When the Cd_Si defect in amorphous HfSiO4 (site-averaged) is calculated with r2SCAN meta-GGA (remark: the same calculation in HSE06 failed its lab check; a learned potential made the glass), the transition level above valence band (0/-1) is 1.48 eV, the transition level above valence band (-1/-2) is 1.22 eV and the transition level above valence band (0/-2) is 1.35 eV. We ran HSE06 hybrid DFT on the Mo_i defect in trigonal yttrium oxyfluoride (remark: further charges may be stable) and found that its transition level above valence band (+6/+5) is 0.74 eV, its transition level below conduction band (+6/+5) is 5.90 eV, its transition level above valence band (+5/+4) is 1.00 eV, its transition level below conduction band (+5/+4) is 5.64 eV, its transition level above valence band (+4/+3) is 1.88 eV and its transition level below conduction band (+4/+3) is 4.76 eV. When Pd vacancy in BaPdS2 in Cmcm is calculated with r2SCAN+rVV10 with HSE06 band edges (remark: further charges may be stable), the transition level above valence band (+2/0) is 0.38 eV, the transition level below conduction band (+2/0) is 0.81 eV, the transition level above valence band (0/-2) is 0.84 eV and the transition level below conduction band (0/-2) is 0.35 eV. We ran r2SCAN with HSE06 band edges on Si on Ge's site in rutile GeO2 in P42/mnm and found that its transition level above valence band (+1/0) is 0.21 eV and its transition level below conduction band (+1/0) is 3.52 eV.